First-principles data

Crystal  Symmetry  System  Functional  Result  experiment
Nb4Fe5Sb4  P-43m  (100) surface  DFT (r2SCAN)  surface formation energy 1.85 J/m^2  -
Dy2MgGe2  P4/mbm  -  DFT (r2SCAN)  modulus of rigidity 62.6 GPa; elastic modulus 149 GPa; Poisson's ratio 0.19; theoretical density 7.42 g/cm³; bulk modulus (K) 79.8 GPa; A<sub>U</sub> 0.38  -
AgHgInTe3  Cm  -  MACE-MPA-0 (machine-learned potential)  formation enthalpy -0.27 eV/atom  -
CrRbS<sub>2</sub>O<sub>8</sub>  P-3  -  PBEsol+U+SOC  highest spin moment of any atom 2.929 μ_B; largest orbital moment magnitude on any atom 0.038 μ_B  -
intermetallic BaAgIn  Pnma  -  DFT (r2SCAN)  formation enthalpy -0.43 eV/atom  -
Pd2PtNi5  Cmmm  -  DFT (PBEsol)  density of electronic states g(E) within roughly 0.4 eV on either side of the Fermi level 1.520 states/eV per atom; spin polarization around the Fermi energy -53.81 %; highest spin moment of any atom 0.740 μ_B; formation energy referenced to the Cmmm phases of Pt<sub>3</sub>Ni<sub>5</sub> and Pd<sub>3</sub>Ni<sub>5</sub> 3.615 meV atom⁻¹  -
intermetallic CaTaRu<sub>2</sub>  P4/mmm  -  DFT (r2SCAN)  position of the reflectivity dip 610 nm; reflectivity at the dip 44 %  -
CaMg<sub>3</sub>C<sub>4</sub>O<sub>12</sub>  R32  -  DFT (r2SCAN)  electronic contribution to the dielectric constant 2.64; ionic dielectric constant 5.38; n 1.62; birefringence δ 0.167; below-gap reflectance 0.057; electronic contribution to the polarizability 17.1 Å³ per formula unit  refractive index = 1.615 (huntite, powder, at 589 nm, approximate, orientation unresolved, grains under 2 um, oil immersion)